ScMnFe2C [P4/mmm] was studied in OFR2, where its volume of the conventional unit cell equals 56.94 Å³ and its number of formula units Z equals 1. SnClF [#62] was studied in r2SCAN meta-GGA, where its volume of the unit cell equals 280.3 Å³, its number of formula units Z equals 4 and its volume per atom equals 23.36 Å³. TiNb5Co6 [#71] was studied in DFT (PBEsol), where its cell volume (24 atoms) equals 321.7 Å³. Li6Y(BO3)3 [P21/c] was studied in r2SCAN meta-GGA, where its unit cell volume equals 747.8 Å³, its number of atoms in the cell equals 76 and its volume per atom equals 9.840 Å³. ordered Al0.625Ga0.375P0.125As0.875 [#8] was studied in MACE-MPA-0 (machine-learned potential), where its volume of the conventional unit cell (32 atoms) equals 740.2 Å³. Within r2SCAN meta-GGA, SrZn11Ga [C2/m] is found to have a volume of the unit cell of 416.5 Å³ and a number of atoms in the cell of 26. Within OFR2, HfZr3Ta4N4 [#107] is found to have a conventional cell volume of 340.7 Å³ and a number of formula units Z of 2. GeHf3O8 [#5] was studied in DFT (PBE), where its unit cell volume (24 atoms) equals 674.6 Å³ and its volume per atom equals 28.11 Å³. TaWN [#129] was studied in optB86b-vdW, where its unit cell volume equals 74.58 Å³ and its number of atoms in the cell equals 6. Mg7Pb [P-6m2] was studied in HSE06 hybrid DFT, where its unit cell volume (8 atoms) equals 186.4 Å³. Within r2SCAN meta-GGA, SnSiGe2 [#115] is found to have a unit cell volume of 98.94 Å³ and a number of formula units Z of 1. Y2CBr2 [#164] was studied in HSE06+D3, where its unit cell volume (5 atoms) equals 113.8 Å³. La2GaAl2As [#44] was studied in PET-OMat-S (machine-learned potential), where its volume of the conventional unit cell (Z = 2) equals 287.2 Å³. Be2GeSiN4 [#7] was studied in r2SCAN meta-GGA, where its cell volume V equals 140.8 Å³ and its number of formula units Z equals 2. Within DFT (PBE), cubic TaN is found to have a volume of the conventional unit cell (Z = 4) of 86.07 Å³. Within DFT (PBEsol), Tl2VCl6 [#225] is found to have a volume of the unit cell of 876.9 Å³ and a number of atoms in the cell of 36.